Formula	Space group	Method	Result
Ca2Sb2O5	#62	r2SCAN shifted to the HSE06 gap	a-axis refractive index at 589 nm 2.05; index of refraction along b at a wavelength of 589 nm 2.19; refractive index n_c at 589 nm 2.39
Mn2O4H	#26	r2SCAN+U shifted to the HSE06 gap	a-axis refractive index at 589 nm 2.55; index of refraction along b at a wavelength of 589 nm 2.31; refractive index n_c at 589 nm 2.49
Al3LaO6	#15	r2SCAN shifted to the HSE06 gap	refractive index at 589 nm nearly parallel to a* 1.71; index of refraction along b at a wavelength of 589 nm 1.73; principal refractive index at 589 nm (axis inclined 7° to c) 1.77
C11H15BO3	#2	r2SCAN+rVV10 shifted to the HSE06 gap	principal refractive index at 589 nm (axis inclined 44° to c) 1.52; index of refraction at 35° to the a-axis for a wavelength of 589 nm 1.77; principal refractive index at 589 nm (axis inclined 47° to c) 1.93